Ba2Pd2SeS3 (space group Pm, no. 6) by r²SCAN → unit-cell volume 212.5 Å³, number of formula units Z 1